r²SCAN gives RbBa₂SiO₄F (space group I4/mcm) a static k value of 12.3.
r2SCAN and HSE06 gives ErCu₃O₂(SeO₃)₂Cl (space group Pmmn) a static k value of 20.2.
GGA-PBEsol predicts that InSnO3 (space group P-31m) (remark: doubtful) has a static k value of 12.1.
HSE predicts that HfNbO₃N (space group P2₁) has a static k value of 21.4.
PBE0 gives rock salt rubidium chloride (space group Fm3̄m) a static k value of 5.4. As measured, it has a static permittivity of 4.9 (NaCl structure, 300 K).
r²SCAN gives α-UH₂O₄ ((100) plane strained biaxially by +3%, remaining dimensions unchanged) a static k value of 9.4.
r²SCAN gives zircon scandium vanadate a static k value of 17.6.
r²SCAN gives MgGa₂SiN₄ (space group I4̄2m) a static k value of 9.0.